Simulation summary

BaIn₂O₄ (space group Pnma, No. 62)
functional: r²SCAN
compression modulus: 139 GPa